crystal & symmetry & theory & cell volume (4 atoms) [Å³] & volume per atom [Å³] \\
\hline
CrVCN & P4/mmm & MACE-MPA-0 (machine-learned potential) & 33.80 & 8.449 \\